| Compound | Space group | Theory | Remark | Result |
|---|---|---|---|---|
| LaYO3 | No. 148 | HSE | - | net magnetic moment 0.00 μB per formula unit |
| Na2MoF6 | No. 162 | r²SCAN+U | the magnetic order is undecided | net magnetic moment 2.00 μB/formula unit |
| Fe4O5 | Cmcm | r²SCANh | - | net moment 4.58 μB/formula unit |
| CsCuS4 | No. 19 | r²SCAN | - | total spin moment per formula unit 0.00 μB |
| CeRh2Ge2 | No. 139 | LDA+SOC | doubtful | net magnetic moment 0.27 μB/formula unit |
| Rb2K5O2Br3 | No. 139 | r²SCAN | - | total moment μ_tot 0.00 μB per formula unit |
| Er3InO | Pm-3m | HSE | another spin order may be lower | net magnetic moment 9.56 μB/formula unit |
| Li3Pt3As2 | No. 63 | r²SCAN | - | net moment per formula unit 0.00 μB |
| Cu2NiO3 | Pmmn | r²SCAN+U | - | magnetic moment 0.00 μB/formula unit |
| In(SeH)Se | No. 33 | r²SCANh | - | net magnetic moment 0.00 μB per formula unit |
| Na5CoSeO2 | No. 123 | GGA-PBEsol | other calculations of this phase find no net moment | magnetic moment 2.00 μB per formula unit |
| InSiTe3 | No. 148 | r²SCAN+rVV10 | - | net magnetic moment 0.00 μB per formula unit |
| HgSCN | No. 58 | r²SCAN | - | net magnetic moment 0.00 μB per formula unit |
| Bi2Te3 | No. 164 | r²SCAN+rVV10 | - | magnetic moment 0.00 μB per formula unit |
| BaSn2 | No. 164 | r²SCAN | - | magnetic moment 0.00 μB per formula unit |
| KCuIn2S4 | R3m | r²SCAN+rVV10 | - | net magnetic moment 0.00 μB per formula unit |
| NiSb2O4 | P42/mbc | r²SCAN+U | - | magnetic moment 0.00 μB per formula unit |
| SrInFeF6 | P3m1 | HSE | another spin order may be lower | net magnetic moment 5.00 μB per formula unit |
| SbTeSe | C2/m | vdW-DF3-opt2 | - | total magnetic moment 0.00 μB per formula unit |
| MgB4O7 | Cc | r²SCAN+rVV10 | - | net moment 0.00 μB/formula unit |
| Mn2Co3Al | No. 65 | WC | - | total moment μ_tot 8.04 μB per formula unit |
| Ni2BiVO6 | Cmcm | PBE+U | - | total spin moment 0.00 μB/formula unit |
| Mg3HfRh4 | No. 123 | r²SCAN | - | magnetic moment 0.00 μB per formula unit |
| BaCu3Ga2 | No. 63 | r²SCAN | - | net magnetic moment 0.00 μB/formula unit |